MnCoPtAl (F-43m) / MACE-MPA-0 (machine-learned potential) / polycrystalline shear modulus in the Voigt-Reuss-Hill approximation 47.64 GPa / modulus of elasticity (Hill average) 131.8 GPa / C11 201.2 GPa / C12 182.5 GPa / C44 117.8 GPa / ν_VRH 0.384
CrSnTe3 (P2_1/m) / r2SCAN+rVV10 (remark: metallic, and in good metals electrons carry most of the heat) / K/μ 2.22 / speed of sound (longitudinal) 2.91 km s⁻¹ / transverse sound velocity 1.54 km s⁻¹ / vm 1.72 km s⁻¹ / characteristic Debye temperature Θ 167 K / minimal lattice thermal conductivity (k_min) 0.35 W/(m K)